Simulation summary

With r²SCAN, we obtain for GaZr2Hf (No. 123) an electrons per atom (filled shells, Ga 4p) of 2.5 and a band centre from the Fermi level (filled shells, Ga 4p) of -2.48 eV.

With r²SCAN, we obtain for LuAgSe2 (P-3m1) an electrons per atom (filled shells, Ag 4d) of 9.9, a band centre from the valence band top (filled shells, Ag 4d) of -3.41 eV, an electrons per atom (filled shells, Lu 5d) of 1.9, an electrons per atom (filled shells, Lu 4f) of 14, a band centre from the valence band top (filled shells, Lu 4f) of -4.79 eV and an electrons per atom (filled shells, Se 4p) of 4.7.